## L12 YTl₃
r2SCAN+SOC results
DOS within ~0.4 eV of EF: 0.485 states/eV per atom